Ti4CoAl7 in Imm2, #44 | SevenNet-l3i5 (machine-learned potential) | volume of the conventional unit cell 367.9 Å³ | number of atoms in the cell 24
TiNiGe2 in Pmn2_1, #31 | PBEsol | cell volume V 114.5 Å³ | number of formula units Z 2 | volume per atom 14.31 Å³
gamma-vanadium dihydride in Fm-3m, #225 | r2SCAN | cell volume 73.40 Å³ | number of atoms in the cell 12
HgZnSeTe in Cc, #9 | MACE-MPA-0+D3(BJ) (machine-learned potential) | conventional cell volume (16 atoms) 457.9 Å³ | volume per atom 28.62 Å³
PbZrPI in R3m, #160 | MS0 | volume of the conventional unit cell (hexagonal axes) 364.1 Å³ | number of atoms in the cell 12 | volume per atom 30.34 Å³
HfMoN2 in P-6m2, #187 | optB88-vdW | cell volume V 43.55 Å³ | number of formula units Z 1 | volume per atom 10.89 Å³
KBiHf2O6 in R3, #146 | r2SCAN | volume of the conventional unit cell (hexagonal axes) 417.3 Å³ | number of formula units Z 3
Sr3InRhO6 in R-3c, #167 | r2SCAN | cell volume (hexagonal axes) 917.4 Å³ | number of atoms in the cell 66
In3Ga4NAs6 in Cm | HISS | unit cell volume (Z = 2) 630.9 Å³
B5N3AsP in Amm2, #38 | PBEsol | cell volume (20 atoms) 206.4 Å³ | volume per atom 10.32 Å³
ZnBe2S3 in Fdd2, #43 | r²SCAN+rVV10 | unit cell volume 1527 Å³ | number of atoms in the cell 96
Sr3MnO4 in Fmmm, #69 | r²SCAN+U | unit cell volume (64 atoms) 1078 Å³ | volume per atom 16.85 Å³
1T-platinum(IV) sulfide in P-3m1, #164 | GFN1-xTB (tight binding) | unit-cell volume (3 atoms) 48.33 Å³
CsAg2Br3 in Immm, #71 | r2SCAN | unit cell volume (12 atoms) 389.2 Å³ | volume per atom 32.44 Å³
Ba3La6CoCu2 in P-31m | r2SCAN | unit-cell volume 468.5 Å³ | number of formula units Z 1
CaMgHf2O6 in Imm2 | MACE-MPA-0 (machine-learned potential) | unit cell volume 249.7 Å³ | number of atoms in the cell 20
Mg2CdSnTe4 in P2/m | PBEsol | conventional cell volume (8 atoms) 219.8 Å³
Sc(SO4)Cl in P4/nmm | r2SCAN | unit cell volume (14 atoms) 213.9 Å³ | volume per atom 15.28 Å³
TbFeO3 in Pnma | r²SCAN+U | cell volume (20 atoms) 227.0 Å³
HfTaPtSe6 in Cm, #8 | PBE+D3(BJ) | conventional cell volume (Z = 2) 401.1 Å³ | volume per atom 22.28 Å³
SrZnGaGe2 in I-4m2, #119 | PBEsol | cell volume V 208.2 Å³ | number of atoms in the cell 10
Ca2Cr2N3 in C2/m, #12 | PBEsol | unit cell volume 172.9 Å³ | number of formula units Z 2
ZrRh2Cu in Fm-3m, #225 | r2SCAN | unit cell volume (Z = 4) 240.3 Å³
Ag3In3Sn2 in Pmm2, #25 | PBE | unit cell volume 192.1 Å³ | number of formula units Z 1